Computed values

Au3 Mg2 Zn3 (Amm2) by hybrid DFT (HSE06) => theoretical electronic band gap 0.0 eV
ordered BaSe₀.₂₅Te₀.₇₅ (Pmmm), -0.8% biaxial strain in the (001) plane by r2SCAN+D4 => lowest Γ-point phonon frequency excluding acoustic modes (imaginary reported as negative) 42.59 cm-1, ⟨ε∞⟩ 5.258, n_avg (long-wavelength limit, mean over directions) 2.293
F6 Ta1 V1 (R3̄m) by hybrid DFT (HSE06) => theoretical electronic band gap 2.1 eV
B2 RhIn by DFT (r2SCAN) (remark: elastically unstable) => C11 161 GPa, C12 179 GPa, C44 87.0 GPa
O6 V1 Y3 (Ia3̄), (111)-oriented surface, on: cation by r2SCAN+U (remark: with the H2O and NH3 split) => cation-site adsorption energy of H₂O relative to that of NH₃ -1.50 eV
kagome CoSn (101̄0)/rock-salt MgO (100) junction by r2SCAN+rVV10 (remark: this method failed a lab check: work of separation) => interface separation energy 0.631 J m-2
Co1 O6 Ti1 W1 (P3̄1c) by r2SCAN+U => conduction-band effective mass 3.70 m_e
MgMoO4 (I41/amd), holes by HSE06 + SOC => Seebeck coefficient at 600 K and a carrier concentration of 1e+18 cm⁻³ 864 μV K⁻¹, Seebeck coefficient at 600 K and a carrier concentration of 1e+19 cm⁻³ 665 μV K⁻¹, Seebeck coefficient at 600 K and a carrier concentration of 1e+20 cm⁻³ 467 μV K⁻¹, Seebeck coefficient at 600 K and a carrier concentration of 1e+21 cm⁻³ 270 μV K⁻¹